{"compound": "YCmZr2O7", "space_group": "Imma", "method": "r2SCAN", "hole effective mass along the a axis [mₑ]": 5.1, "hole mass parallel to the c-axis [mₑ]": 9.6, "b-axis hole effective mass [mₑ]": 16}
{"compound": "LuLiCs2As2", "space_group": "Ibam", "method": "r²SCAN+rVV10", "hole effective mass along the a axis [mₑ]": 0.55, "hole mass parallel to the c-axis [mₑ]": 0.82, "b-axis hole effective mass [mₑ]": 18}
{"compound": "SnCuLaS3", "space_group": "Pnma", "method": "r2SCAN", "b-axis hole effective mass [mₑ]": 0.23, "hole effective mass along the a axis [mₑ]": 0.30, "hole mass parallel to the c-axis [mₑ]": 4.4}
{"compound": "Rb6Br5F", "space_group": "C2/m", "method": "r²SCAN+rVV10", "effective mass of holes at 7° to the a-axis [mₑ]": 3.9, "b-axis hole effective mass [mₑ]": 4.2, "hole effective mass at 7° from the normal to the ab plane [mₑ]": 5.8}